DFT results

Crystal & Space group & System & Functional & Result \\
\hline
ordered Sn0.25Si0.75C & No. 215 & at p = 12 GPa & PBEsol & lowest Γ-point phonon frequency excluding acoustic modes (imaginary reported as negative) 217.1 cm-1; mean clamped-ion dielectric constant 7.878; direction-averaged n(0) 2.807; extraordinary minus ordinary refractive index 0.000 \\
Mn9Be4Al3 & No. 139 & - & r2SCAN & crystallographic density D_x 5.26 g/cm³; E_coh per atom 3.55 eV atom⁻¹; electronic density of states at the Fermi level N(E_F) 0.553 per eV per atom \\
SrZn2As2 & No. 164 & - & PBEsol & average volume per atom 21.9 Å³/atom \\
BaCuN & No. 15 & - & r²SCAN+rVV10 & computed VBM–CBM gap 0.00 eV \\
Rb4Pb2Ti3O7 & No. 2 & - & r²SCAN+rVV10 & average volume per atom 22.1 Å³/atom \\
V3Co & No. 223 & - & r2SCAN & crystallographic density D_x 7.15 g/cm³; decomposition energy ΔE_d (compound minus competing phases) -58 meV atom⁻¹; E_coh per atom 4.85 eV atom⁻¹; electronic density of states at the Fermi level N(E_F) 0.50 per eV per atom \\
NaCuFe2O4 & No. 4 & transition: Néel & PBE force theorem, Monte Carlo & Néel temperature from the magnetic force theorem 1436 K \\
CdMg2N2 & No. 164 & - & PBE+D3 & average volume per atom 13.0 Å³/atom \\
TaFe4As2 & No. 136 & - & r2SCAN & largest site-resolved magnetic moment 2.46 μB; μ_0M_s 1.16 T; unsigned degree of spin polarisation at E_F 28 %; magnetic energy difference ΔE = E_other − E_FM (lowest-energy other order) 42 meV per magnetic atom \\
Mg3Nb6O11 & P-3m1 & - & DD-r²SCANH with spin-orbit coupling & computed VBM–CBM gap 1.44 eV \\
C in GaN & - & - & VASP (PBE+U) & defect level above the VBM 0.8810 eV; log10(h⁺ capture coeff.) -6.81 cm³/s; DLTS peak position 402 K; photoluminescence energy 2.05 eV \\
ordered Sc0.5Al0.5N & No. 115 & -0.75% biaxial strain parallel to (100) & GLLB-SC & CBM effective mass 0.68 m_e \\
In2AlN2Sb & No. 119 & - & PBEsol & DOS near E_F (about ±0.2 eV) 0.315 states/eV per atom \\
Pb2SnS2Se & No. 139 & - & PET-OMat-S (machine-learned potential) & c44 11.83 GPa; Poisson's ratio (Voigt–Reuss–Hill average) 0.294; longitudinal sound speed in the polycrystalline material 3.409 km/s; transverse elastic wave velocity in the polycrystal 1.840 km/s; Θ_D (elastic) 203.0 K \\
LiPdGa2 & Fm-3m & - & PBEsol & bulk modulus B_0 99 GPa \\
Li3Cu2TaO6 & No. 15 & - & r2SCAN & average volume per atom 9.5 Å³/atom \\